Computed values

crystal; symmetry; functional; remark; result
Mg2NiH4; C2/c; r²SCAN + SOC; -; "Seebeck coefficient α (undoped, direction of maximum σ, T = 900 K) -645 μV/K; thermopower S at 900 K (undoped, direction of second-highest electrical conductivity) -258 μV/K; undoped Seebeck coefficient along the third-best conducting direction at 900 K -291 μV/K"
ThTe₃ (thorium telluride); No. 11; r²SCAN + SOC; The undoped crystal's own electrons and holes change the coefficient by 10 μV/K or more up to 10¹⁹ per cm³ at 600 K and up to 10²⁰ at 900 K, and the second set's often at heavier doping and lower temperature too. Those values, of which some even have their sign reversed, hang on the gap, and on giving electrons and holes the same relaxation time. r2SCAN usually makes a gap too narrow; "undoped Seebeck coefficient along the third-best conducting direction at 300 K 601 μV/K; undoped Seebeck coefficient along the third-best conducting direction at 600 K 354 μV/K; undoped Seebeck coefficient along the third-best conducting direction at 900 K 269 μV/K"
BiAuOS; No. 12; r²SCAN + SOC; The undoped crystal's own electrons and holes change the coefficient by 10 μV/K or more up to 10²⁰ per cm³ at 300 K, up to 10²⁰ at 600 K and up to 10²⁰ at 900 K, and the second set's often at heavier doping and lower temperature too. Those values hang on the overlap, and on giving electrons and holes the same relaxation time. r2SCAN can close a real gap. HSE06 gives these bands a gap of 0.03 eV; "Seebeck coefficient α (undoped, direction of maximum σ, T = 300 K) 99 μV/K; Seebeck coefficient α (undoped, direction of maximum σ, T = 600 K) 125 μV/K; Seebeck coefficient α (undoped, direction of maximum σ, T = 900 K) 130 μV/K; thermopower S at 300 K (undoped, direction of second-highest electrical conductivity) -37 μV/K; thermopower S at 600 K (undoped, direction of second-highest electrical conductivity) -61 μV/K; thermopower S at 900 K (undoped, direction of second-highest electrical conductivity) -76 μV/K"
antifluorite Mg₂Pb; -; r²SCAN + SOC; The undoped crystal's own electrons and holes change the coefficient by 10 μV/K or more up to 10²⁰ per cm³ at 300 K, up to 10²⁰ at 600 K and up to 10²⁰ at 900 K, and the second set's often at heavier doping and lower temperature too. Those values, of which some even have their sign reversed, hang on the overlap, and on giving electrons and holes the same relaxation time. r2SCAN can close a real gap. HSE06 gives these bands no gap; "intrinsic thermopower at 300 K -61 μV/K; intrinsic thermopower at 600 K -76 μV/K; intrinsic thermopower at 900 K -83 μV/K"
Ag₂ZnSiTe₄; No. 82; HSE06 + SOC; -; "thermoelectric power of the undoped crystal parallel to the a axis at 900 K -227 μV/K; Sc (undoped, 900 K) -8 μV/K"
CoSc7Cl12; R-3; HSE06 + SOC; The electrons are so heavy that they may hop rather than move in bands, which the calculation assumes; "intrinsic thermopower at 600 K 458 μV/K; intrinsic thermopower at 900 K 327 μV/K"
Ruddlesden–Popper Cs₂SnI₂Cl₂; -; r²SCAN + SOC; -; "thermoelectric power of the undoped crystal parallel to the a axis at 900 K 48 μV/K; Sc (undoped, 900 K) -938 μV/K"
Tl₂SnO₃ (thallium tin oxide); No. 62; HSE06 + SOC; -; intrinsic thermopower at 900 K -290 μV/K
LaCoC2; Cc; r²SCAN + SOC; The undoped crystal's own electrons and holes change the coefficient by 10 μV/K or more up to 10²⁰ per cm³ at 300 K, up to 10²¹ at 600 K and up to 10²¹ at 900 K, and the second set's often at heavier doping and lower temperature too. Those values, of which some even have their sign reversed, hang on the gap, and on giving electrons and holes the same relaxation time. r2SCAN usually makes a gap too narrow. HSE06 gives these bands a gap of 0.31 eV; "undoped Seebeck coefficient along the third-best conducting direction at 300 K -169 μV/K; undoped Seebeck coefficient along the third-best conducting direction at 600 K -161 μV/K; undoped Seebeck coefficient along the third-best conducting direction at 900 K -125 μV/K"
ZnTe (zinc telluride); No. 186; r²SCAN + SOC; -; thermoelectric power of the undoped crystal parallel to the a axis at 900 K -580 μV/K
Hf₂TiNi₂Pd₂As₄; No. 6; r²SCAN + SOC; The undoped crystal's own electrons and holes change the coefficient by 10 μV/K or more up to 10²⁰ per cm³ at 300 K, up to 10²¹ at 600 K and up to 10²¹ at 900 K, and the second set's often at heavier doping and lower temperature too. Those values, of which some even have their sign reversed, hang on the overlap, and on giving electrons and holes the same relaxation time. r2SCAN can close a real gap. HSE06 gives these bands no gap; "intrinsic thermopower at 300 K 0 μV/K; intrinsic thermopower at 600 K 0 μV/K; intrinsic thermopower at 900 K -3 μV/K"
SrInAs (strontium indium arsenide); No. 62; HSE06 + SOC; -; "intrinsic thermopower at 300 K -6 μV/K; intrinsic thermopower at 600 K -3 μV/K; intrinsic thermopower at 900 K 0 μV/K"
CdGa2SnAs4; I-42m; HSE06 + SOC; -; "thermoelectric power of the undoped crystal parallel to the a axis at 300 K -740 μV/K; thermoelectric power of the undoped crystal parallel to the a axis at 600 K -383 μV/K; thermoelectric power of the undoped crystal parallel to the a axis at 900 K -248 μV/K; Sc (undoped, 300 K) -807 μV/K; Sc (undoped, 600 K) -387 μV/K; Sc (undoped, 900 K) -246 μV/K"
Pb6Se5; C2/m; HSE06 + SOC; -; "Seebeck coefficient α (undoped, direction of maximum σ, T = 300 K) 40 μV/K; Seebeck coefficient α (undoped, direction of maximum σ, T = 600 K) 70 μV/K; Seebeck coefficient α (undoped, direction of maximum σ, T = 900 K) 82 μV/K; thermopower S at 300 K (undoped, direction of second-highest electrical conductivity) -41 μV/K; thermopower S at 600 K (undoped, direction of second-highest electrical conductivity) -59 μV/K; thermopower S at 900 K (undoped, direction of second-highest electrical conductivity) -63 μV/K"
CsAg₃Se₂ (cesium silver selenide); No. 12; r²SCAN + SOC; The undoped crystal's own electrons and holes change the coefficient by 10 μV/K or more up to 10¹⁸ per cm³ at 600 K and up to 10¹⁹ at 900 K, and the second set's often at heavier doping and lower temperature too. Those values, of which some even have their sign reversed, hang on the gap, and on giving electrons and holes the same relaxation time. r2SCAN usually makes a gap too narrow. HSE06 gives these bands a gap of 0.94 eV; "undoped Seebeck coefficient along the third-best conducting direction at 300 K -819 μV/K; undoped Seebeck coefficient along the third-best conducting direction at 600 K -388 μV/K; undoped Seebeck coefficient along the third-best conducting direction at 900 K -247 μV/K"
Ca₄Sb₂Te; No. 122; HSE06 + SOC; -; "thermoelectric power of the undoped crystal parallel to the a axis at 900 K 548 μV/K; Sc (undoped, 900 K) 433 μV/K"
NiAs-type MgTe; P63/mmc; HSE06 + SOC; -; "thermoelectric power of the undoped crystal parallel to the a axis at 600 K -705 μV/K; thermoelectric power of the undoped crystal parallel to the a axis at 900 K -433 μV/K; Sc (undoped, 600 K) -256 μV/K; Sc (undoped, 900 K) -280 μV/K"
BaPdTe (barium palladium telluride); No. 109; r²SCAN + SOC; The undoped crystal's own electrons and holes change the coefficient by 10 μV/K or more up to 10¹⁸ per cm³ at 600 K and up to 10¹⁹ at 900 K, and the second set's often at heavier doping and lower temperature too. Those values hang on the gap, and on giving electrons and holes the same relaxation time. r2SCAN usually makes a gap too narrow. HSE06 gives these bands a gap of 1.08 eV; "thermoelectric power of the undoped crystal parallel to the a axis at 600 K -39 μV/K; thermoelectric power of the undoped crystal parallel to the a axis at 900 K 31 μV/K; Sc (undoped, 600 K) 453 μV/K; Sc (undoped, 900 K) 295 μV/K"
Sr2ZnSbP; Cmc21; r²SCAN + SOC; The undoped crystal's own electrons and holes change the coefficient by 10 μV/K or more up to 10¹⁸ per cm³ at 600 K and up to 10¹⁹ at 900 K, and the second set's often at heavier doping and lower temperature too. Those values hang on the gap, and on giving electrons and holes the same relaxation time. r2SCAN usually makes a gap too narrow. HSE06 gives these bands a gap of 0.62 eV; "thermoelectric power of the undoped crystal parallel to the a axis at 300 K 401 μV/K; thermoelectric power of the undoped crystal parallel to the a axis at 600 K 225 μV/K; thermoelectric power of the undoped crystal parallel to the a axis at 900 K 169 μV/K; b-axis Seebeck coefficient αb (undoped, T = 300 K) 534 μV/K; b-axis Seebeck coefficient αb (undoped, T = 600 K) 358 μV/K; b-axis Seebeck coefficient αb (undoped, T = 900 K) 292 μV/K"
CuSnIrS₄ (copper tin iridium sulfide); No. 74; r²SCAN + SOC; The undoped crystal's own electrons and holes change the coefficient by 10 μV/K or more up to 10¹⁹ per cm³ at 900 K, and the second set's often at heavier doping and lower temperature too. Those values hang on the gap, and on giving electrons and holes the same relaxation time. r2SCAN usually makes a gap too narrow. HSE06 gives these bands a gap of 1.54 eV; "thermoelectric power of the undoped crystal parallel to the a axis at 600 K -740 μV/K; thermoelectric power of the undoped crystal parallel to the a axis at 900 K -542 μV/K; b-axis Seebeck coefficient αb (undoped, T = 600 K) 171 μV/K; b-axis Seebeck coefficient αb (undoped, T = 900 K) -34 μV/K; Sc (undoped, 600 K) -663 μV/K; Sc (undoped, 900 K) -506 μV/K"
3R-WSe₂; -; r²SCAN + SOC; The undoped crystal's own electrons and holes change the coefficient by 10 μV/K or more up to 10¹⁸ per cm³ at 900 K, and the second set's often at heavier doping and lower temperature too. Those values hang on the gap, and on giving electrons and holes the same relaxation time. r2SCAN usually makes a gap too narrow. HSE06 gives these bands a gap of 1.36 eV; "intrinsic thermopower at 600 K -188 μV/K; intrinsic thermopower at 900 K -117 μV/K"
Sb2Te5; C2/m; r²SCAN + SOC; The undoped crystal's own electrons and holes change the coefficient by 10 μV/K or more up to 10¹⁹ per cm³ at 600 K and up to 10¹⁹ at 900 K, and the second set's often at heavier doping and lower temperature too. Those values, of which some even have their sign reversed, hang on the gap, and on giving electrons and holes the same relaxation time. r2SCAN usually makes a gap too narrow. HSE06 gives these bands a gap of 0.49 eV; "Seebeck coefficient α (undoped, direction of maximum σ, T = 300 K) -228 μV/K; Seebeck coefficient α (undoped, direction of maximum σ, T = 600 K) -142 μV/K; Seebeck coefficient α (undoped, direction of maximum σ, T = 900 K) -105 μV/K; thermopower S at 300 K (undoped, direction of second-highest electrical conductivity) -79 μV/K; thermopower S at 600 K (undoped, direction of second-highest electrical conductivity) -62 μV/K; thermopower S at 900 K (undoped, direction of second-highest electrical conductivity) -71 μV/K"
BiGaO₂S; No. 99; r²SCAN + SOC; -; "thermoelectric power of the undoped crystal parallel to the a axis at 900 K -381 μV/K; Sc (undoped, 900 K) -824 μV/K"
CaY₂Te₄ (calcium yttrium telluride); No. 10; r²SCAN + SOC; The undoped crystal's own electrons and holes change the coefficient by 10 μV/K or more up to 10¹⁹ per cm³ at 900 K, and the second set's often at heavier doping and lower temperature too. Those values hang on the gap, and on giving electrons and holes the same relaxation time. r2SCAN usually makes a gap too narrow. HSE06 gives these bands a gap of 0.90 eV; "intrinsic thermopower at 600 K -102 μV/K; intrinsic thermopower at 900 K -105 μV/K"